Computed values

TaNiB2 in Cmcm, interstitial H
functional: GGA-PBEsol
binding energy of one added H atom: -1.01 eV
volume that one added H atom takes up: 2.5 Å³
change of the cell's net moment with one H atom added: 0.00 μB